DFT results

Q: What does HSE06 with spin–orbit coupling give for negative charge carriers (e⁻) in Cu<sub>2</sub>HgSnTeS<sub>3</sub> (Cm)?
A: The Seebeck coefficient at 300 K (doping 1e+18 per cm³) is -208 μV/K, the Seebeck coefficient at 300 K (doping 1e+19 per cm³) is -70 μV/K and the Seebeck coefficient at 300 K (doping 1e+20 per cm³) is -40 μV/K.

Q: What does HSE06 with spin–orbit coupling give for holes in La5AgSe8 (I-4)?
A: The Seebeck coefficient at 300 K (doping 1e+18 per cm³) is 631 μV/K, the Seebeck coefficient at 300 K (doping 1e+19 per cm³) is 433 μV/K, the Seebeck coefficient at 300 K (doping 1e+20 per cm³) is 240 μV/K and the Seebeck coefficient at 300 K (doping 1e+21 per cm³) is 71 μV/K.

Task: estimate the r2SCAN with spin–orbit coupling result for negative charge carriers (e⁻) in BiNb<sub>3</sub>O<sub>9</sub> (P2<sub>1</sub>/m).
Answer: Seebeck coefficient at 300 K (doping 1e+18 per cm³) -599 μV/K, Seebeck coefficient at 300 K (doping 1e+19 per cm³) -403 μV/K, Seebeck coefficient at 300 K (doping 1e+20 per cm³) -219 μV/K and Seebeck coefficient at 300 K (doping 1e+21 per cm³) -79 μV/K

Q: What does HSE06 with spin–orbit coupling give for hole carriers in In<sub>2</sub>GeS (I-42d)?
A: The Seebeck coefficient at 300 K (doping 1e+18 per cm³) is 615 μV/K, the Seebeck coefficient at 300 K (doping 1e+19 per cm³) is 419 μV/K, the Seebeck coefficient at 300 K (doping 1e+20 per cm³) is 241 μV/K and the Seebeck coefficient at 300 K (doping 1e+21 per cm³) is 99 μV/K.